Calculated properties

HSE06+D3 gives AgCu<sub>2</sub>AsSe<sub>4</sub> (I-42m) a cell volume (Z = 2) of 349.4 Å³.
MACE-MPA-0 (machine-learned potential) gives CsKMnF<sub>6</sub> (F-43m) a cell volume of 680.4 Å³ and a number of formula units Z of 4.
GGA-PBE gives HfSiO<sub>4</sub> (I4<sub>1</sub>/amd) a cell volume of 264.6 Å³, a number of atoms in the cell of 24 and a volume per atom of 11.03 Å³.
r²SCAN+rVV10 gives BiAuOBr<sub>2</sub> (Cmme) a cell volume (20 atoms) of 470.2 Å³ and a volume per atom of 23.51 Å³.
SCAN+rVV10 predicts that In<sub>2</sub>PSb (Cm) has a cell volume (16 atoms) of 472.6 Å³ and a volume per atom of 29.54 Å³.
r²SCAN+D3 predicts that CsOH (Cmc2<sub>1</sub>) has a cell volume (Z = 4) of 217.7 Å³ and a volume per atom of 18.14 Å³.
GGA-PBEsol predicts that Pd2AuSn2 (P3m1) has a cell volume (5 atoms) of 95.84 Å³.
optB86b-vdW gives In3P2Sb (I4/mmm) a cell volume of 282.8 Å³ and a number of atoms in the cell of 12.
r²SCAN+rVV10 predicts that KCaI3 (Cmcm) has a cell volume of 786.6 Å³ and a number of atoms in the cell of 20.
BEEF-vdW gives CuAl2-type FeGe<sub>2</sub> a cell volume of 176.0 Å³ and a number of atoms in the cell of 12.
r²SCAN predicts that ZnBiAsO<sub>5</sub> (P-1) has a cell volume (Z = 2) of 213.8 Å³.
vdW-DF3-opt2 predicts that PdSe (P42/mbc) has a cell volume of 963.8 Å³ and a number of formula units Z of 24.
r²SCAN gives La<sub>3</sub>AuO<sub>6</sub> (P2<sub>1</sub>/c) a cell volume of 335.6 Å³ and a number of atoms in the cell of 20.
r²SCAN gives Ta<sub>2</sub>VRh<sub>3</sub>Ni<sub>6</sub> (C2/m) a cell volume (Z = 2) of 301.0 Å³.
GGA-PBEsol gives Hg<sub>2</sub>BeTe<sub>3</sub> (P-3m1) a cell volume of 145.5 Å³, a number of atoms in the cell of 6 and a volume per atom of 24.25 Å³.
r²SCAN predicts that Fe<sub>3</sub>Ni<sub>4</sub> (Immm) has a cell volume (14 atoms) of 155.4 Å³.
N12 gives Cs<sub>2</sub>Rb<sub>6</sub>Te<sub>3</sub>Se (Fmm2) a cell volume of 2479 Å³ and a number of atoms in the cell of 48.
r²SCAN predicts that NiAs-type MgS (P6<sub>3</sub>/mmc) has a cell volume (Z = 2) of 70.33 Å³.
r²SCAN gives Fe<sub>2</sub>SBr<sub>2</sub> (C2) a cell volume of 663.6 Å³ and a number of formula units Z of 6.
HSE06 predicts that KLa<sub>2</sub>Ga<sub>3</sub>Ge<sub>5</sub>As<sub>4</sub>O<sub>2</sub> (P2/m) has a cell volume (Z = 2) of 774.9 Å³.
r²SCAN predicts that rutile TaO2 (P42/mnm) has a cell volume of 70.26 Å³ and a number of formula units Z of 2.
PW91 gives CdPbSe<sub>2</sub> (P4/mmm) a cell volume of 107.6 Å³ and a number of atoms in the cell of 4.
r²SCAN gives Li<sub>8</sub>Be<sub>5</sub>(BO<sub>3</sub>)<sub>6</sub> (P-1) a cell volume (74 atoms) of 623.8 Å³.
r²SCAN predicts that LuAlH<sub>6</sub> (R-3m) has a cell volume (hexagonal axes) of 191.6 Å³ and a number of formula units Z of 3.
r²SCAN+rVV10 predicts that In2B3N4P (R3m) has a cell volume (hexagonal axes, Z = 3) of 310.4 Å³.
r²SCAN+U predicts that AgPdCrO<sub>4</sub> (P4<sub>1</sub>22) has a cell volume (Z = 4) of 333.2 Å³.
r²SCAN predicts that Nb<sub>2</sub>MoRu (P4/mmm) has a cell volume of 65.01 Å³ and a number of formula units Z of 1.
WC predicts that SrAs<sub>2</sub>S<sub>6</sub> (P-31m) has a cell volume of 213.1 Å³ and a number of formula units Z of 1.
GGA-PBEsol predicts that TiNbCN (P4mm) has a cell volume of 81.85 Å³ and a number of atoms in the cell of 8.
LDA predicts that Sr<sub>3</sub>AsSb (Pmmn) has a cell volume of 333.0 Å³, a number of atoms in the cell of 10 and a volume per atom of 33.30 Å³.
PET-MAD-S 1.6 (machine-learned potential) gives Ge2C3 (R3m) a cell volume (hexagonal axes, 30 atoms) of 321.2 Å³.
PBEsol+D3 gives Au2S (Pn-3m) a cell volume (Z = 2) of 140.8 Å³.